DFT results

Calculations on Fe7O8 [P-1, triclinic] with r2SCAN+U yield a net moment of 4.00 μB per formula unit.
Calculations on Hg3CaAs6O18Br2 [P-1, triclinic] with r2SCAN+rVV10 yield a net magnetic moment of 0.00 μB/formula unit.
With r2SCAN+rVV10, we obtain for NiSrN [Cmcm, orthorhombic] a magnetic moment of 0.00 μB/formula unit.
With r2SCAN+U, we obtain for V2Ni3O6 [P-1, triclinic] a net magnetic moment per formula unit of 0.00 μB.
With r2SCAN+U, we obtain for Sr2UO4 [Pbam] a net magnetic moment of 0.00 μB per formula unit.
Calculations on zircon-type YAsO4 [I41/amd] with r²SCAN yield a total magnetic moment of 0.00 μB/formula unit.
Calculations on NiC4N2H8O4 [C2/m, monoclinic] with r²SCAN (remark: other calculations of this phase find no net moment) yield a net moment of 2.00 μB/formula unit.
Calculations on Cu3LiCs2F12 [R-3m, rhombohedral] with r²SCAN yield a total spin moment of 0.00 μB/formula unit.
Calculations on RbSb2O8P [C2/c, monoclinic] with r²SCAN yield a total spin moment per formula unit of 0.00 μB.
Calculations on L12 Fe3Ga [Pm-3m] with HSE06 yield a net magnetic moment of 8.20 μB per formula unit.
Calculations on Fe3W2P [P63/mmc, hexagonal] with HSE06 (remark: other calculations of this phase find no net moment) yield a magnetic moment of 8.61 μB per formula unit.
With r²SCAN, we obtain for CuNi4La [P6/mmm, hexagonal] (remark: the magnetic order is undecided) a magnetic moment of 1.04 μB per formula unit.
With PBEsol, we obtain for Nb2SnCCl2 [P-3m1, trigonal] a net moment of 0.00 μB per formula unit.
Calculations on IrBaSbO6 [P312, trigonal] with r²SCAN (remark: other calculations of this phase find no net moment) yield a total magnetic moment per formula unit of 2.00 μB.
Calculations on L12 PtNi3 with PBEsol yield a net moment per formula unit of 2.35 μB.
Calculations on Co6Ti4ScMg [I4/mmm, tetragonal] with OFR2 (remark: another spin order may be lower) yield a net moment of 3.12 μB per formula unit.
Calculations on OsMn2 [I4/mmm, tetragonal] with r²SCAN yield a magnetic moment of 0.00 μB/formula unit.
Calculations on Mo4FeCoB4 [P4/m] with PW91 (remark: another spin order may be lower) yield a total spin moment per formula unit of 1.99 μB.
With r²SCAN, we obtain for Li6Mn2ON2S [P4bm] a net moment of 0.00 μB per formula unit.
Calculations on Co3NiAl4 [Im-3m] with PBE yield a magnetic moment per formula unit of 0.00 μB.
With r²SCAN, we obtain for Sr4NiRuO8 [Cmmm] (remark: the magnetic order is undecided) a net magnetic moment of 4.00 μB/formula unit.
With PBEsol, we obtain for Mn3Hg3Se4Te2 [P3m1, trigonal] (remark: not the ground state) a magnetic moment per formula unit of 14.78 μB.
Calculations on Sr10MnRu4O20 [I4/mmm] with r²SCAN (remark: the magnetic order is undecided) yield a total spin moment of 0.00 μB per formula unit.
With r²SCAN, we obtain for La2SrSi2O8 [R-3m, rhombohedral] a magnetic moment per formula unit of 0.00 μB.
With PBE, we obtain for Ba2MnTeO6 [Fm-3m] a total magnetic moment per formula unit of 0.00 μB.
Calculations on ZnCo2Si [Fm-3m, cubic] with r²SCAN yield a net magnetic moment of 0.00 μB/formula unit.
With r2SCAN+rVV10, we obtain for BiInO3 (bismuth indate) [Pnma, orthorhombic] a total magnetic moment per formula unit of 0.00 μB.
Calculations on Cu3Al2(SeO3)6 [P21/c] with r2SCAN+U yield a net magnetic moment per formula unit of 0.00 μB.
Calculations on Al4AgMn3 [Pmmm, orthorhombic] with MS-B86bl (remark: another spin order may be lower) yield a total spin moment of 7.17 μB/formula unit.
With r²SCAN, we obtain for Fe3Co4Zn [R-3m] a total spin moment of 14.66 μB/formula unit.
Calculations on AgTl2BSe4 [Cm, monoclinic] with r2SCAN+rVV10 yield a total magnetic moment of 0.00 μB per formula unit.
With r2SCAN0, we obtain for Fe7C3 [Pnma, orthorhombic] (remark: it relaxed far from the starting structure; in its own antiferromagnetic order) a net moment of 0.00 μB/formula unit.